Pb2CrO5 in C2/m
functional: r2SCAN
Fröhlich α (electrons): 4.58
conduction-band polaron binding energy: 158 meV
hole Fröhlich coupling constant: 5.75
⟨ħω_LO⟩: 32 meV